When the neutral Va(F) defect in YSeO3F [No. 11] (F-rich) is calculated with DFT (r2SCAN), the energy of formation with atoms fixed at their unrelaxed positions is 6.84 eV and the total magnetic moment change ΔM is 1 μ_B.
When the neutral Va(O) defect in IrZrSr2O6 [No. 87] (site 8h at 0.21 0.3 0, O-rich) is calculated with DFT (r2SCAN), the energy of formation with atoms fixed at their unrelaxed positions is 5.01 eV and the total magnetic moment change ΔM is 0.0 μ_B.